Calculated properties

crystal & functional & remark & lattice vibrational entropy at 300 K [k_B per atom] & E_ZPE [meV per atom] \\
\hline
melt-quenched amorphous As–Te–Se (40 at.% As, 34 at.% Te and 26 at.% Se) & r2SCAN+rVV10 & a learned potential made the glass & 5.40 & 22.9 \\
melt-quenched amorphous Si-Sr-Al-Zr-O-N (cation ratio Si:Sr:Al:Zr = 28:26:23:23, N/(N+O) = 0.44) & r2SCAN+rVV10 & a learned potential made the glass & 2.10 & 81.4 \\
amorphous In19Sn11Se70 & r2SCAN+rVV10 & a learned potential made the glass & 5.16 & 23.5 \\
a-W–B (76 at.% W and 24 at.% B) & DFT (r2SCAN) & a learned potential made the glass & 3.66 & 43.9 \\